Calculated properties

Compound, Symmetry, Method, Result
CuCs2F8, #12, DFT (r2SCAN), cesium electric field gradient (Vzz) 6.15 ×10²¹ V/m²; EFG asymmetry parameter η at the Cs site 0.45; Cs quadrupolar coupling constant CQ (absolute value) 0.510 MHz; highest NQR transition frequency for Cs 0.107 MHz; copper electric field gradient (Vzz) -14.9 ×10²¹ V/m²; EFG asymmetry parameter η at the Cu site 0.01
ZrRb2As2S6, #147, r2SCAN+rVV10, rubidium electric field gradient (Vzz) -1.75 ×10²¹ V/m²; EFG asymmetry parameter η at the Rb site 0.00; Rb quadrupolar coupling constant CQ (absolute value) 5.66 MHz; highest NQR transition frequency for Rb 2.83 MHz; zirconium electric field gradient (Vzz) -0.79 ×10²¹ V/m²; EFG asymmetry parameter η at the Zr site 0.00
InPbRbCl6, #163, r2SCAN+rVV10, indium electric field gradient (Vzz) -0.13 ×10²¹ V/m²; EFG asymmetry parameter η at the In site 0.00; In quadrupolar coupling constant CQ (absolute value) 2.43 MHz; highest NQR transition frequency for In 0.405 MHz; chlorine electric field gradient (Vzz) 9.86 ×10²¹ V/m²; EFG asymmetry parameter η at the Cl site 0.71
In11MgSr, #12, DFT (r2SCAN), strontium electric field gradient (Vzz) 2.09 ×10²¹ V/m²; EFG asymmetry parameter η at the Sr site 0.36; Sr quadrupolar coupling constant CQ (absolute value) 15.4 MHz; highest NQR transition frequency for Sr 2.55 MHz; magnesium electric field gradient (Vzz) 0.69 ×10²¹ V/m²; EFG asymmetry parameter η at the Mg site 0.39
Y4GeTe4, #12, r2SCAN+rVV10, germanium electric field gradient (Vzz) 0.33 ×10²¹ V/m²; EFG asymmetry parameter η at the Ge site 0.14; Ge quadrupolar coupling constant CQ (absolute value) 1.57 MHz; highest NQR transition frequency for Ge 0.262 MHz
GaInLa4, #12, DFT (r2SCAN), indium electric field gradient (Vzz) 13.1 ×10²¹ V/m²; EFG asymmetry parameter η at the In site 0.21; In quadrupolar coupling constant CQ (absolute value) 244 MHz; highest NQR transition frequency for In 40.5 MHz
Bi2PbTeO8, #65, DFT (r2SCAN), lead electric field gradient (Vzz) -57.1 ×10²¹ V/m²; EFG asymmetry parameter η at the Pb site 0.82; bismuth electric field gradient (Vzz) -7.54 ×10²¹ V/m²; EFG asymmetry parameter η at the Bi site 0.94; Bi quadrupolar coupling constant CQ (absolute value) 77.0 MHz; highest NQR transition frequency for Bi 11.9 MHz
Fe2CoIr5, I4/mmm, DFT (r2SCAN), iron electric field gradient (Vzz) 1.40 ×10²¹ V/m²; cobalt electric field gradient (Vzz) -2.47 ×10²¹ V/m²; EFG asymmetry parameter η at the Co site 0.00; Co quadrupolar coupling constant CQ (absolute value) 25.1 MHz; highest NQR transition frequency for Co 5.39 MHz
Zn4Rh2Ba3, #12, DFT (r2SCAN), rhodium electric field gradient (Vzz) 4.68 ×10²¹ V/m²; EFG asymmetry parameter η at the Rh site 0.04
C2H3CuN4, #14, r2SCAN+rVV10, copper electric field gradient (Vzz) 17.8 ×10²¹ V/m²; EFG asymmetry parameter η at the Cu site 0.07; Cu quadrupolar coupling constant CQ (absolute value) 94.8 MHz; highest NQR transition frequency for Cu 47.4 MHz
CuSrS2, #129, DFT (r2SCAN), strontium electric field gradient (Vzz) 3.70 ×10²¹ V/m²; EFG asymmetry parameter η at the Sr site 0.00; Sr quadrupolar coupling constant CQ (absolute value) 27.3 MHz; highest NQR transition frequency for Sr 4.55 MHz; copper electric field gradient (Vzz) -7.34 ×10²¹ V/m²; EFG asymmetry parameter η at the Cu site 0.00
MoWB, #69, DFT (r2SCAN), boron electric field gradient (Vzz) 1.19 ×10²¹ V/m²; EFG asymmetry parameter η at the B site 0.09; B quadrupolar coupling constant CQ (absolute value) 1.16 MHz; highest NQR transition frequency for B 0.582 MHz
Al3Mg2B10, #191, DFT (r2SCAN), magnesium electric field gradient (Vzz) -0.18 ×10²¹ V/m²; EFG asymmetry parameter η at the Mg site 0.00; Mg quadrupolar coupling constant CQ (absolute value) 0.879 MHz; highest NQR transition frequency for Mg 0.264 MHz
CdNa4Ge2Se6, #5, DFT (r2SCAN), cadmium electric field gradient (Vzz) -1.78 ×10²¹ V/m²; EFG asymmetry parameter η at the Cd site 0.98; germanium electric field gradient (Vzz) -5.72 ×10²¹ V/m²; EFG asymmetry parameter η at the Ge site 0.14; Ge quadrupolar coupling constant CQ (absolute value) 27.1 MHz; highest NQR transition frequency for Ge 4.51 MHz
NaCaInBr6, P-31c, r2SCAN+rVV10, sodium electric field gradient (Vzz) -0.036 ×10²¹ V/m²; EFG asymmetry parameter η at the Na site 0.00; Na quadrupolar coupling constant CQ (absolute value) 0.090 MHz; highest NQR transition frequency for Na 0.045 MHz; calcium electric field gradient (Vzz) 0.59 ×10²¹ V/m²; EFG asymmetry parameter η at the Ca site 0.00
CuTi6P2, #189, DFT (r2SCAN), copper electric field gradient (Vzz) 2.85 ×10²¹ V/m²; EFG asymmetry parameter η at the Cu site 0.00; Cu quadrupolar coupling constant CQ (absolute value) 15.1 MHz; highest NQR transition frequency for Cu 7.57 MHz; phosphorus electric field gradient (Vzz) 1.17 ×10²¹ V/m²; EFG asymmetry parameter η at the P site 0.00